Calculated properties

| compound | symmetry | experiment | functional | remark | result |
|---|---|---|---|---|---|
| CaBiTeO6 | P-31c, #163 | - | r²SCAN | - | energy above the hull (EAH) 97 meV atom⁻¹; atomization energy per atom 4.23 eV/atom; volumetric mass density 6.08 g/cm^3; energy of formation including the spin-orbit interaction -1.536 eV/atom |
| BaSr5Te6 | C2/m, #12 | - | r2SCAN+rVV10 | - | energy above the hull (EAH) 7 meV atom⁻¹; atomization energy per atom 4.29 eV/atom; volumetric mass density 4.88 g/cm^3; energy of formation including the spin-orbit interaction -2.038 eV/atom |
| Rb2KInCl6 | P21/c | - | r2SCAN+rVV10 | - | energy above the hull (EAH) 14 meV atom⁻¹; atomization energy per atom 3.33 eV/atom; volumetric mass density 2.93 g/cm^3 |
| PrBi2O4Br | P4/mmm, #123 | - | r²SCAN | 4f levels left out | energy above the hull (EAH) 0.0 meV atom⁻¹; volumetric mass density 7.94 g/cm^3; energy of formation including the spin-orbit interaction -1.997 eV/atom |
| PbBiO2Br | Cmcm | - | r²SCAN | - | energy above the hull (EAH) 0.0 meV atom⁻¹; atomization energy per atom 3.76 eV/atom; volumetric mass density 8.39 g/cm^3; energy of formation including the spin-orbit interaction -1.194 eV/atom |
| Na2MnFeF7 | Imma, #74 | - | r2SCAN+U | - | energy above the hull (EAH) 24 meV atom⁻¹; volumetric mass density 3.29 g/cm^3 |
| C13H18ClNO2 | P-1 | - | r2SCAN+rVV10 | - | energy above the hull (EAH) 156 meV atom⁻¹; atomization energy per atom 4.64 eV/atom; volumetric mass density 1.41 g/cm^3 |
| Tl2Mn3F8 | C2/m, #12 | - | r2SCAN+U | - | energy above the hull (EAH) 56 meV atom⁻¹; volumetric mass density 5.24 g/cm^3; energy of formation including the spin-orbit interaction -2.580 eV/atom |
| NaCaTlSn | F-43m, #216 | - | r²SCAN | - | energy above the hull (EAH) 30 meV atom⁻¹; atomization energy per atom 2.55 eV/atom; volumetric mass density 5.78 g/cm^3; energy of formation including the spin-orbit interaction -0.437 eV/atom |
| Rb4SrNp3O12 | Im-3m, #229 | - | r2SCAN+U | - | energy above the hull (EAH) 0.0 meV atom⁻¹; volumetric mass density 6.69 g/cm^3 |
| TlAcTeO6 | P-31c, #163 | - | r²SCAN | - | energy above the hull (EAH) 0.0 meV atom⁻¹; atomization energy per atom 4.61 eV/atom; volumetric mass density 7.74 g/cm^3; energy of formation including the spin-orbit interaction -1.825 eV/atom |
| KAs2 | C2/m, #12 | - | r2SCAN+rVV10 | - | energy above the hull (EAH) 19 meV atom⁻¹; atomization energy per atom 2.80 eV/atom; volumetric mass density 3.68 g/cm^3 |
| Sr2Cu5F14 | C2/c | - | r²SCAN | - | energy above the hull (EAH) 22 meV atom⁻¹; atomization energy per atom 4.19 eV/atom; volumetric mass density 4.86 g/cm^3 |
| Bi3Cu2Sb3O14 | C2/m, #12 | - | r2SCAN+U | - | energy above the hull (EAH) 45 meV atom⁻¹; volumetric mass density 7.98 g/cm^3; energy of formation including the spin-orbit interaction -1.347 eV/atom |
| RbNa2RhH6 | P-3m1 | - | r²SCAN | - | energy above the hull (EAH) 41 meV atom⁻¹; atomization energy per atom 2.60 eV/atom; volumetric mass density 2.35 g/cm^3 |
| C18H16O5 | P-1 | - | r2SCAN+rVV10 | - | energy above the hull (EAH) 249 meV atom⁻¹; atomization energy per atom 5.09 eV/atom; volumetric mass density 1.48 g/cm^3 |
| RbPb2LaBr8 | P2/m, #10 | - | r2SCAN+rVV10 | - | energy above the hull (EAH) 95 meV atom⁻¹; atomization energy per atom 3.48 eV/atom; volumetric mass density 4.64 g/cm^3; energy of formation including the spin-orbit interaction -1.505 eV/atom |
| CsRbTl2Br8 | I-4, #82 | - | r2SCAN+rVV10 | - | energy above the hull (EAH) 23 meV atom⁻¹; atomization energy per atom 2.60 eV/atom; volumetric mass density 4.51 g/cm^3; energy of formation including the spin-orbit interaction -1.076 eV/atom |
| Dy3CuGeSe7 | P6_3, #173 | density 7.118 g/cm³ (hexagonal, single crystal, calculated from X-ray cell) | r²SCAN | 4f levels left out | energy above the hull (EAH) 7 meV atom⁻¹; volumetric mass density 6.98 g/cm^3 |
| Li2FeSiO4 | Pmn21 | - | r2SCAN+U | - | energy above the hull (EAH) 0.0 meV atom⁻¹; volumetric mass density 3.27 g/cm^3 |
| YbYV2O8 | I-4m2, #119 | - | r²SCAN | - | energy above the hull (EAH) 1 meV atom⁻¹; atomization energy per atom 6.37 eV/atom; volumetric mass density 5.20 g/cm^3; energy of formation including the spin-orbit interaction -3.193 eV/atom |
| AgRe2O8 | P-1, #2 | - | r2SCAN+rVV10 | - | energy above the hull (EAH) 59 meV atom⁻¹; atomization energy per atom 5.21 eV/atom; volumetric mass density 5.60 g/cm^3; energy of formation including the spin-orbit interaction -1.383 eV/atom |
| Cs3HgCd2Br9 | P-3m1, #164 | - | r2SCAN+rVV10 | - | energy above the hull (EAH) 21 meV atom⁻¹; atomization energy per atom 2.64 eV/atom; volumetric mass density 5.10 g/cm^3; energy of formation including the spin-orbit interaction -1.369 eV/atom |
| Na3H2At | I4/mmm, #139 | - | r²SCAN | - | energy above the hull (EAH) 27 meV atom⁻¹; volumetric mass density 3.68 g/cm^3; energy of formation including the spin-orbit interaction -0.552 eV/atom |
| Fe3Al2Si3 | P-1 | - | r²SCAN | - | energy above the hull (EAH) 0.0 meV atom⁻¹; atomization energy per atom 4.69 eV/atom; volumetric mass density 5.31 g/cm^3 |
| NiTeO4 | Imma, #74 | - | r2SCAN+U+rVV10 | - | energy above the hull (EAH) 119 meV atom⁻¹; volumetric mass density 5.21 g/cm^3; energy of formation including the spin-orbit interaction -1.090 eV/atom |
| RbC2N7O6 | P-1, #2 | - | r²SCAN | - | energy above the hull (EAH) 732 meV atom⁻¹; atomization energy per atom 4.24 eV/atom; volumetric mass density 2.31 g/cm^3 |
| Sr2NiP | R3m, #160 | - | r2SCAN+rVV10 | - | energy above the hull (EAH) 64 meV atom⁻¹; atomization energy per atom 3.84 eV/atom; volumetric mass density 3.93 g/cm^3 |
| MgO2 | Pa-3, #205 | cohesive energy 303.6 kcal/mol, or 4.388 eV per atom (single crystal, atomization enthalpy at 298.15 K), density 3.3 g/cm³ | r²SCAN | - | energy above the hull (EAH) 121 meV atom⁻¹; atomization energy per atom 4.33 eV/atom; volumetric mass density 3.31 g/cm^3 |
| Ag2Nb2(P2O7)3 | P6_3/m, #176 | - | r²SCAN | - | energy above the hull (EAH) 0.0 meV atom⁻¹; atomization energy per atom 5.45 eV/atom; volumetric mass density 3.36 g/cm^3 |
| MnSn2SbTe5 | Cmc2_1, #36 | - | r2SCAN+rVV10 | - | energy above the hull (EAH) 77 meV atom⁻¹; atomization energy per atom 3.07 eV/atom; volumetric mass density 6.25 g/cm^3; energy of formation including the spin-orbit interaction -0.209 eV/atom |
| Sr2(PO4)I | P2_1/c, #14 | - | r²SCAN | - | energy above the hull (EAH) 0.0 meV atom⁻¹; atomization energy per atom 5.41 eV/atom; volumetric mass density 4.13 g/cm^3; energy of formation including the spin-orbit interaction -2.958 eV/atom |